{"compound": "ZrRuCoGe", "space_group": "#129", "method": "MACE-MPA-0 (machine-learned potential)", "ΔE relative to the F4̄3m configuration [meV per atom]": -36.22}